Computed values

At the r2SCAN+rVV10 level, glassy Ge0.85Si0.1La0.05O1.98 (remark: a learned potential made the glass) shows a Cahill-Pohl minimum thermal conductivity at 300 K of 0.77 W/m-K, a high-temperature minimum thermal conductivity (Cahill model) of 0.82 W/m-K, a longitudinal elastic wave speed of 4.17 km/s and a shear wave velocity of 2.42 km/s.
At the r2SCAN+rVV10 level, amorphous Hf64Mg19Nb10Al7 oxide (remark: a learned potential made the glass) shows a Cahill-Pohl minimum thermal conductivity at 300 K of 0.97 W/m-K, a high-temperature minimum thermal conductivity (Cahill model) of 1.1 W/m-K, a longitudinal elastic wave speed of 5.01 km/s and a shear wave velocity of 2.59 km/s.